First-principles data

When In₃WO₇ (P1) is calculated with r²SCAN+U, the nearest-neighbour bond length d(W–O) is 1.86 Å and the nearest-neighbour bond length d(In–O) is 2.10 Å.

When GaCr₄N₃ (Cmcm) is calculated with r²SCAN, the nearest-neighbour bond length d(Cr–N) is 2.01 Å and the nearest-neighbour bond length d(Ga–Cr) is 2.64 Å.

When Cs₃Pr₃NpS₈ (R3̄m) is calculated with r²SCAN+rVV10, the nearest-neighbour bond length d(Np–S) is 2.72 Å, the nearest-neighbour bond length d(Pr–S) is 2.86 Å and the nearest-neighbour bond length d(Cs–S) is 3.50 Å.

We ran r²SCAN on RbRhTeO₆ (P312) and found that its nearest-neighbour bond length d(Te–O) is 1.94 Å, its nearest-neighbour bond length d(Rh–O) is 1.96 Å and its nearest-neighbour bond length d(Rb–O) is 2.90 Å.

When Y₂Al₂Ge₃ (C2/m) is calculated with r²SCAN, the nearest-neighbour bond length d(Al–Ge) is 2.53 Å, the Ge–Ge nearest-neighbor distance is 2.53 Å and the nearest-neighbour bond length d(Y–Ge) is 2.94 Å.

We ran r²SCAN on MgZr₂Zn₆ (P6/mmm) and found that its Zn–Zn nearest-neighbor distance is 2.49 Å, its nearest-neighbour bond length d(Mg–Zn) is 2.95 Å and its nearest-neighbour bond length d(Zr–Zn) is 2.95 Å.

When RhAgZn₂ (P4/mmm) is calculated with r²SCAN, the nearest-neighbour bond length d(Ag–Zn) is 2.67 Å and the nearest-neighbour bond length d(Rh–Zn) is 2.67 Å.

We ran r²SCAN+U+rVV10 on Rb₂MnBr₂Cl₂ (Immm) and found that its nearest-neighbour bond length d(Mn–Cl) is 2.46 Å, its nearest-neighbour bond length d(Mn–Br) is 2.77 Å and its nearest-neighbour bond length d(Rb–Cl) is 3.17 Å.

When CsTiON (Pca2₁) is calculated with r²SCAN, the nearest-neighbour bond length d(Ti–O) is 1.76 Å, the nearest-neighbour bond length d(Ti–N) is 1.94 Å and the nearest-neighbour bond length d(Cs–O) is 2.96 Å.

When LaY₂Ag₄Sn₄ (Immm) is calculated with r²SCAN, the nearest-neighbour bond length d(Ag–Sn) is 2.76 Å, the nearest-neighbour bond length d(Y–Sn) is 3.26 Å and the nearest-neighbour bond length d(La–Sn) is 3.27 Å.

We ran r²SCAN+rVV10 on PaBrCl3 (C2/m) and found that its nearest-neighbour bond length d(Pa–Cl) is 2.68 Å and its nearest-neighbour bond length d(Pa–Br) is 2.82 Å.

We ran r²SCAN on HoCo₂In (Pmma) and found that its Co–Co nearest-neighbor distance is 2.42 Å, its nearest-neighbour bond length d(Ho–Co) is 2.69 Å and its nearest-neighbour bond length d(Co–In) is 2.79 Å.

When PrBiO₂Cl₂ (P4mm) is calculated with r²SCAN, the nearest-neighbour bond length d(Bi–O) is 2.30 Å, the nearest-neighbour bond length d(Pr–O) is 2.40 Å and the nearest-neighbour bond length d(Pr–Cl) is 3.05 Å.

When β-selenium(IV) oxide is calculated with r²SCAN+rVV10, the nearest-neighbour bond length d(Se–O) is 1.63 Å.

We ran r²SCAN on Ca2NiRhGa (Imm2) and found that its nearest-neighbour bond length d(Ni–Ga) is 2.44 Å, its nearest-neighbour bond length d(Rh–Ga) is 2.49 Å and its nearest-neighbour bond length d(Ca–Rh) is 2.98 Å.

When HfTa₂Se₄S₂ (Pm) is calculated with r²SCAN+rVV10, the nearest-neighbour bond length d(Hf–S) is 2.54 Å and the nearest-neighbour bond length d(Ta–Se) is 2.60 Å.